Formula, Symmetry, Functional, States at the Fermi level [per eV per atom]
NaZr2F8, #12, r²SCAN, 0.29
Ta2Fe3Ir, #194, r²SCAN, 0.82